Calculated properties

Crystal & Symmetry & System & Functional & Result \\
\hline
ordered Si$_{0.5}$Ge$_{2.5}$N$_4$ & R-3m, No. 166 & - & PBE+D3(BJ) & theoretical VBM–CBM gap 2.15 eV \\
AlWCN & P3m1 & - & optB86b-vdW & formation energy from the elements -0.33 eV/atom \\
ZnLiBO$_3$ & C2/c, No. 15 & - & DFT (r2SCAN) & electron effective mass 0.53 m_0 \\
WTa$_2$CN$_2$ & P3m1, No. 156 & - & DFT-PBE & density of states within about 0.2 eV of the Fermi energy 0.106 states/eV per atom \\
InNaF$_2$ & R-3m, No. 166 & - & DFT (r2SCAN) & formation energy from the elements -2.37 eV/atom \\
lead hexaselenohypodiphosphate & P2$_1$/c, No. 14 & - & DFT (r2SCAN) & energy release (−ΔE) on reactive uptake of O$_2$ 5.63 eV per molecule; first-step gravimetric O$_2$ capacity 10.1 % \\
stannite-type copper cobalt germanium sulfide & - & - & DFT (r2SCAN) & magnetization M 0.00 μB per atom \\
hafnium dodecaboride & Fm-3m, No. 225 & wavelength: 633, thickness: 10 & DFT (r2SCAN) & b* -10; CIELAB chroma 22; total solar absorptance of a smooth, flat surface 40 %; light transmittance τ$_v$ for a 10-nm-thick layer 68 %; bandwidth of hyperbolic dispersion 0.00 eV \\
TlPb$_2$CmTe$_4$ & I4/mmm, No. 139 & compare: mixture & PBEsol against the same mixture & PBEsol energy relative to the mixture of competing phases 39 meV atom⁻¹ \\
RbSnCl2F & Cm & - & DFT (r2SCAN) & ρ$_{calc}$ 3.44 g/cm3; decomposition energy ΔE$_d$ (compound minus competing phases) 34 meV atom⁻¹; cohesive energy per atom 3.46 eV/atom \\
Cu$_2$Co$_3$Th & P6/mmm, No. 191 & double counting: fixed, kelvin: 600 & PBEsol+DMFT at 600 K with a fixed double counting, paramagnetic & paramagnetic DMFT band gap 0.0 eV; mass renormalisation factor within DMFT 2.2; DMFT Sommerfeld coefficient C$_{el}$/T per formula unit 65.4 mJ/(mol K²); largest long-time local moment (z component, paramagnetic DMFT) 0.6 μB; maximum DMFT instantaneous local moment √⟨m_z²⟩ 1.54 μB \\
Pt$_2$Li$_5$ & Cmmm, No. 65 & - & r2SCAN+rVV10 & formation energy from the elements -0.41 eV/atom \\
Al$_2$GaSb$_2$As & I-4m2, No. 119 & - & DFT-PBE & electron effective mass 0.04 m_0 \\
EuBCO (Cu$_3$EuBa$_2$O$_7$) & - & - & DFT (r2SCAN) & ρ$_{calc}$ 6.96 g/cm3; decomposition energy ΔE$_d$ (compound minus competing phases) -2 meV atom⁻¹; cohesive energy per atom 4.84 eV/atom; density of states at the Fermi level 0.22 per eV per atom \\
ZnLi$_2$SiS$_4$ & I-4, No. 82 & - & hybrid DFT (HSE06) & magnetization M 0.00 μB per atom \\
silver bifluoride & R-3m, No. 166 & - & DFT-PBE & frequency of the lowest Γ-point optical mode (negative values denote imaginary frequencies) 101.3 1/cm; mean electronic dielectric constant ε$_∞$ 2.333; directionally averaged long-wavelength refractive index 1.527 \\